First-principles data

Task: estimate the MS2 result for lead(II) metasilicate (PbSiO₃) (Pm3̄m).
Answer: unit cell volume 51.08 Å³ and number of formula units Z 1

Q: What does r²SCAN+rVV10 give for tetragonal lanthanum oxide fluoride (P4/nmm)?
A: The cell volume (6 atoms) is 93.96 Å³ and the volume per atom is 15.66 Å³.

Task: estimate the DFT (r2SCAN) result for AlIn₂N₄Sc (R3̄m).
Answer: volume of the conventional unit cell (hexagonal axes) 270.8 Å³ and number of formula units Z 3

Q: What does DFT-PBE give for AlZn (R3̄m)?
A: The unit cell volume (hexagonal axes) is 95.41 Å³, the number of atoms in the cell is 6 and the volume per atom is 15.90 Å³.